When Pt3Al [I4/mcm] is calculated with r²SCAN+SOC, the average DOS within approximately ±0.4 eV of the Fermi level is 0.499 states/eV per atom.
When Ta4Se7S [Cm] is calculated with r²SCAN+D3(BJ), the average DOS within approximately ±0.4 eV of the Fermi level is 0.490 states/eV per atom.
We ran DFT (PBEsol) on Ca3YNi8 [Cm] and found that its average DOS within approximately ±0.4 eV of the Fermi level is 0.824 states/eV per atom.
We ran r2SCAN meta-GGA on HfW4Si3C8 [P3m1] (+3% biaxial strain in the (0001) plane) and found that its average DOS within approximately ±0.4 eV of the Fermi level is 0.455 states/eV per atom, its strain energy is 25.61 meV/atom and its average of the two in-plane principal stresses (tension taken as positive) is 10.55 GPa.
We ran r2SCAN meta-GGA on Ca8Ni3Pt [Pm] and found that its average DOS within approximately ±0.4 eV of the Fermi level is 0.707 states/eV per atom.
When VRh [P4/mmm] is calculated with r2SCAN meta-GGA, the average DOS within approximately ±0.4 eV of the Fermi level is 1.048 states/eV per atom.
When Al3N2P [P3m1] (+1.5% shear strain between [0001] and [11-20]) is calculated with r²SCAN-L, the average DOS within approximately ±0.4 eV of the Fermi level is 0.036 states/eV per atom, the strain energy is 0.582 meV/atom and the τ is 0.978 GPa.
When gold [C2/m] is calculated with BEEF-vdW (remark: doubtful), the average DOS within approximately ±0.4 eV of the Fermi level is 0.249 states/eV per atom.
We ran AM05 on WAlO4 [Cmmm] and found that its average DOS within approximately ±0.4 eV of the Fermi level is 0.204 states/eV per atom.
When Y6Co4NiPd [I4/mmm] (+1.2% uniaxial strain along [100]) is calculated with r2SCAN meta-GGA, the average DOS within approximately ±0.4 eV of the Fermi level is 0.461 states/eV per atom, the spin polarization near the Fermi level is 20.88 %, the max. atomic spin moment ms is 1.369 μB, the strain energy is 1.097 meV/atom and the applied uniaxial stress (σ > 0 for tension) is 1.421 GPa.
When Ti2Mn2Ir2GaSi [C222] (spins parallel) is calculated with SOGGA11, the average DOS within approximately ±0.4 eV of the Fermi level is 0.839 states/eV per atom, the spin polarization near the Fermi level is -33.75 % and the max. atomic spin moment ms is 0.406 μB.
When AuNiF6 [R-3] is calculated with r²SCAN+rVV10, the average DOS within approximately ±0.4 eV of the Fermi level is 0.340 states/eV per atom, the spin polarization near the Fermi level is -97.64 % and the max. atomic spin moment ms is 1.751 μB.
We ran r²SCAN+D3(BJ) on P substituting for S (site 3 of 4) in NbWS2Se2 [Cm] (1 in 8) and found that its average DOS within approximately ±0.4 eV of the Fermi level is 0.406 states/eV per atom.
We ran r2SCAN meta-GGA on Fe on the Al site (Fe_Al) (next to 8 Al and 4 Ti) in Ti2AgAl5 [P4/mmm] (1 in 20) and found that its average DOS within approximately ±0.4 eV of the Fermi level is 0.422 states/eV per atom, its spin polarization near the Fermi level is -2.76 %, its net spin magnetisation per cell is 2.21 μB and its max. atomic spin moment ms is 2.651 μB.
We ran MS-B86bl on Pt3Ni4 [Immm] (no spin) and found that its average DOS within approximately ±0.4 eV of the Fermi level is 1.723 states/eV per atom.
We ran r²SCAN+SOC on Na substituting for Sr in SrCuO2 [Cmcm] (1 in 8) and found that its average DOS within approximately ±0.4 eV of the Fermi level is 0.165 states/eV per atom.
When a neutral Ir vacancy defect (Va_Ir) in V2IrC [P6_3/mmc] (32-atom cell) is calculated with r2SCAN meta-GGA, the average DOS within approximately ±0.4 eV of the Fermi level is 0.628 states/eV per atom.
We ran BLYP on a neutral O vacancy defect (v_O) (4-fold site) in Sc6BiO12 [R-3] (38-atom cell) and found that its average DOS within approximately ±0.4 eV of the Fermi level is 0.000 states/eV per atom.
We ran HISS on Cu on the Ga site (Cu_Ga) in CoGaSn [F-43m] (1 in 8) and found that its average DOS within approximately ±0.4 eV of the Fermi level is 0.427 states/eV per atom.
When pyrite iridium oxide (at 20 GPa) is calculated with optB86b-vdW, the average DOS within approximately ±0.4 eV of the Fermi level is 0.600 states/eV per atom.
We ran HSE06 hybrid DFT on Zr on the Hf site (Zr_Hf) in Y2HfN3 [P-3m1] (1 in 4) and found that its average DOS within approximately ±0.4 eV of the Fermi level is 0.158 states/eV per atom.
When BaPtGa [P213] is calculated with HISS, the average DOS within approximately ±0.4 eV of the Fermi level is 0.505 states/eV per atom.
We ran DFT-LDA on Rh substituting for Ti in gamma-TiAl [P4/mmm] (25% Rh) and found that its average DOS within approximately ±0.4 eV of the Fermi level is 0.785 states/eV per atom.
When a neutral Ru vacancy defect (v_Ru) in Ti3RuCu2 [P4/mmm] (24-atom cell) is calculated with N12, the average DOS within approximately ±0.4 eV of the Fermi level is 1.147 states/eV per atom, the spin polarization near the Fermi level is -0.52 % and the max. atomic spin moment ms is 0.500 μB.